Simulation summary

crystal, symmetry, case, theory, remark, lowest antisite pair formation energy [eV]
NaFeTiO4, Pmc21, elements: metals, r2SCAN+U, -, -0.06
Al8NiY2, "P4/mmm, #123", -, r²SCAN, -, 2.35
strontium monogermanide, "Pnma, #62", -, r²SCAN, another defect is cheaper, 3.49
Co8Mn, "I4/mmm, #139", -, r²SCAN, -, 0.04